PET-OMat-S+D3(BJ) (machine-learned potential) predicts that MgCdTi2N4 (Pc) has a shear modulus (Hill average) of 50.92 GPa, a Young's modulus (Hill average) of 136.8 GPa, a highest zone-centre vibration of the computed cell of 776.2 cm⁻¹, a Poisson's ratio (Hill average) of 0.343, a longitudinal speed of sound in a polycrystal of 6.820 km/s and a transverse speed of sound in a polycrystal of 3.335 km/s.
r2SCAN predicts that TbAu2Al2 (P4/nmm, no. 129) has an electron phonon coupling lambda of 0.46, a three lowest branches share of lambda of 21 %, a superconducting temperature without 4f moments of 0.47 K, a superconducting temperature anisotropic without 4f moments of 0.52 K, a superconducting temperature by McMillan's formula without 4f moments of 0.55 K and a superconducting temperature by Allen and Dynes formula without 4f moments of 0.56 K.
r2SCAN+rVV10 shifted to the HSE06 gap gives C13H23BN2 (P21) a refractive index at 589 nm (along b) of 1.64, a refractive index at 589 nm (nearly perpendicular to the bc plane) of 1.74 and a refractive index at 589 nm (at 5° from c) of 1.76.
r2SCAN gives RbGd3F10 (P63mc) a mean on site force constant (Rb) of 33 N/m, a mean on site force constant (Gd) of 269 N/m and a mean on site force constant (F) of 95 N/m.
r2SCAN predicts that ZnVO3F (P21/m, no. 11) has an isochoric specific heat at 298 K of 0.625 J/(g K).
PBEsol gives Ba2V2Ni2AsP3 (C2, no. 5) a density of states within about 0.4 eV of the Fermi level of 0.548 states/eV per atom, a spin polarisation near the Fermi level of 30.39 %, a largest spin moment on one atom of 0.973 μB and an energy of mixing from BaVNiP2 and BaVNiAs2 in the I-4m2 structure of 1.694 meV/atom.
r2SCAN+rVV10 with HSE06 band edges gives an In_Cd center in AgCd2InS4 (I-42m, no. 121) (Δμ at the growth limit of lowest defect ΔH_f) a formation energy with Fermi level at valence band top (charge +1) of -0.78 eV and a formation energy with Fermi level at valence band top (charge 0) of 0.96 eV.
LDA gives VFeGa (I4mm, no. 107) a density of states within about 0.2 eV of the Fermi level of 0.602 states/eV per atom and a mean Fermi velocity of 1.946 10⁵ m/s.